{"compound": "TiRhCu2Al8", "space_group": "P422", "method": "DFT-PBEsol", "cell volume (Z = 1) [Å³]": 185.5}
{"compound": "MgCu2-type SrAl2", "method": "PET-MAD-S 1.6 (machine-learned potential)", "cell volume V (Z = 8) [Å³]": 565.5}
{"compound": "GaSeH", "space_group": "P1", "method": "rVV10", "cell volume V (6 atoms) [Å³]": 129.7}
{"compound": "Ni3RhSi4", "space_group": "Pm", "method": "DFT-r2SCAN", "unit cell volume (8 atoms) [Å³]": 99.60}
{"compound": "SnI4", "space_group": "P2/c", "method": "r²SCAN+rVV10", "volume of the unit cell (10 atoms) [Å³]": 401.3, "volume per atom [Å³]": 40.13}
{"compound": "RuAsP", "space_group": "Pmn2_1", "method": "DFT-r2SCAN", "unit cell volume (6 atoms) [Å³]": 94.20, "volume per atom [Å³]": 15.70}
{"compound": "YSi2N3", "space_group": "Amm2", "method": "DFT-r2SCAN", "unit cell volume (Z = 8) [Å³]": 610.6}
{"compound": "CaAgBi", "space_group": "P-6m2", "method": "PET-OMat-S (machine-learned potential)", "unit cell volume (9 atoms) [Å³]": 250.6}
{"compound": "ZrSnS2Se2", "space_group": "Pm", "method": "rev-vdW-DF2", "volume of the unit cell (Z = 1) [Å³]": 151.5}
{"compound": "CdZn3Se2Te2", "space_group": "Pmm2", "method": "optB88-vdW", "volume of the conventional unit cell [Å³]": 228.7, "number of formula units Z": 1}
{"compound": "Mg5Co9Sb7", "space_group": "P-6", "method": "PET-OMat-S (machine-learned potential)", "conventional cell volume [Å³]": 358.3, "number of formula units Z": 1}
{"compound": "SrAg2SiSe4", "space_group": "Ama2", "method": "DFT-r2SCAN", "volume of the unit cell (32 atoms) [Å³]": 795.5}
{"compound": "C6H7NS3", "space_group": "P2_1/m", "method": "HSE06+D3", "unit cell volume (Z = 2) [Å³]": 422.1}
{"compound": "Pd2Se3", "space_group": "Pmmn", "method": "optB86b-vdW", "unit cell volume (Z = 2) [Å³]": 236.7}
{"compound": "Hf2CN", "space_group": "R-3m", "method": "DFT-PBEsol", "unit cell volume (hexagonal axes) [Å³]": 283.1, "number of atoms in the cell": 24}
{"compound": "PbHgSSe", "space_group": "Pmm2", "method": "DFT-PBEsol", "cell volume [Å³]": 101.1, "number of formula units Z": 1}
{"compound": "Mg3MoW2Rh6", "space_group": "Cmmm", "method": "SevenNet-l3i5 (machine-learned potential)", "remark": "doubtful: it relaxed to a cell whose proportions differ from the given one's by over 8%", "volume of the conventional unit cell [Å³]": 370.1, "number of atoms in the cell": 24}
{"compound": "Ca9Si5", "space_group": "P6_3/m", "method": "DFT-r2SCAN", "conventional cell volume [Å³]": 761.6, "number of formula units Z": 2, "volume per atom [Å³]": 27.20}
{"compound": "Fe6SiB2", "space_group": "Immm", "method": "DFT-r2SCAN", "conventional cell volume [Å³]": 359.3, "number of formula units Z": 4, "volume per atom [Å³]": 9.980}
{"compound": "Y3InS6", "space_group": "R3", "method": "DFT-HSE06", "unit cell volume (hexagonal axes, 30 atoms) [Å³]": 733.2}
{"compound": "Cr3ReB4", "space_group": "Imm2", "method": "DFT-PBE", "unit cell volume (Z = 2) [Å³]": 141.0}
{"compound": "CdBe4S3Te2", "space_group": "Imm2", "method": "PET-MAD-S 1.6 (machine-learned potential)", "unit cell volume (20 atoms) [Å³]": 388.2, "volume per atom [Å³]": 19.41}
{"compound": "MgHfP2", "space_group": "R-3m", "method": "DFT (LDA)", "unit cell volume (hexagonal axes) [Å³]": 214.0, "number of atoms in the cell": 12}
{"compound": "Ce2Ni2Al3Si5", "space_group": "Cm", "method": "DFT-HSE06", "volume of the conventional unit cell (Z = 2) [Å³]": 387.4, "volume per atom [Å³]": 16.14}